First-principles data

Within HSE12s, CoNiB2 (Amm2) (at 8 GPa) is found to have a density of states within about 0.2 eV of the Fermi level of 0.295 states/eV per atom and a mean Fermi velocity of 5.630 10⁵ m/s.
Pd5Cu (P4/mmm) was studied in r²SCAN, where its density of states within about 0.2 eV of the Fermi level equals 1.632 states/eV per atom.
Within AM05, BaAlBr6 (Fm-3m) is found to have a density of states within about 0.2 eV of the Fermi level of 1.347 states/eV per atom.
ordered PdIn0.5Ga0.5 (P4/mmm) was studied in N12 (remark: doubtful), where its density of states within about 0.2 eV of the Fermi level equals 0.421 states/eV per atom, its mean Fermi velocity equals 6.767 10⁵ m/s and its Drude plasma energy (along c) equals 6.678 eV.
Ba2InO4 (I4/mmm) was studied in GGA-PBEsol, where its density of states within about 0.2 eV of the Fermi level equals 1.064 states/eV per atom, its shear modulus (Hill average) equals 43.64 GPa, its Young's modulus (Hill average) equals 113.4 GPa, its elastic constant C11 equals 158.4 GPa, its elastic constant C12 equals 53.74 GPa and its elastic constant C13 equals 63.57 GPa.
Within GGA-PBEsol, Mg2CdH6 (Fm-3m) (on the lattice of Mg2FeH6) is found to have a density of states within about 0.2 eV of the Fermi level of 0.158 states/eV per atom.
VRu2 (Immm) (+1.6% biaxial strain in the (100) plane) was studied in HSE06, where its density of states within about 0.2 eV of the Fermi level equals 0.876 states/eV per atom and its mean Fermi velocity equals 4.553 10⁵ m/s.
Mn3PdNi4 (I4/mmm) was studied in GGA-PBEsol, where its density of states within about 0.2 eV of the Fermi level equals 1.142 states/eV per atom, its spin polarisation near the Fermi level equals 11.73 % and its largest spin moment on one atom equals 3.271 μB.
Within GGA-PBEsol, LaTaSbO6 (P312) (on the lattice of LaRuSbO6) is found to have a density of states within about 0.2 eV of the Fermi level of 0.460 states/eV per atom, a shear modulus (Hill average) of 46.17 GPa, a Young's modulus (Hill average) of 126.5 GPa, an elastic constant C11 of 274.7 GPa, an elastic constant C12 of 187.4 GPa and an elastic constant C13 of 118.1 GPa.
Sr4Ag3Ga (Pmm2) (on the lattice of Sr4Zn3Ga) was studied in r²SCAN, where its density of states within about 0.2 eV of the Fermi level equals 0.731 states/eV per atom.
Within GGA-PBEsol, SrAg2PbS4 (I222) (on the lattice of SrAg2GeS4) is found to have a density of states within about 0.2 eV of the Fermi level of 0.448 states/eV per atom.
Within r²SCAN, TiNi5Al4 (P4/mmm) (on the lattice of ScNi5Al4) is found to have a density of states within about 0.2 eV of the Fermi level of 0.641 states/eV per atom.